## YbSc2 (I4/mmm)
r2SCAN meta-GGA results
magnetic moment: 0.42 μB per formula unit

## Mn3Ir (Pm-3n)
r2SCAN meta-GGA results
remark: not the ground state
magnetic moment: 12.14 μB per formula unit

## LiMnP (Imma)
r2SCAN+rVV10 results
magnetic moment: 0.00 μB per formula unit

## La9Al5S21 (R3)
HSE06 hybrid DFT results
magnetic moment: 0.00 μB per formula unit

## Sc4N (Cmce)
r2SCAN meta-GGA results
magnetic moment: 2.94 μB per formula unit

## Cs3Cd8Sn (I-4m2)
r2SCAN meta-GGA results
magnetic moment: 0.00 μB per formula unit

## BeCN2 (P63cm)
r2SCAN meta-GGA results
magnetic moment: 0.00 μB per formula unit

## K2SiTe3 (C2/m)
r2SCAN+rVV10 results
magnetic moment: 0.00 μB per formula unit

## EuBr2·6H2O (P321)
r2SCAN+rVV10 results
magnetic moment: 7.00 μB per formula unit

## K2Na2BaSb2 (R3m)
r2SCAN+rVV10 results
magnetic moment: 0.00 μB per formula unit

## K3VSe4 (P212121)
r2SCAN+rVV10 results
magnetic moment: 0.00 μB per formula unit

## rhombohedral La2MnNiO6 (R-3)
HISS results
magnetic moment: 5.0 μB per formula unit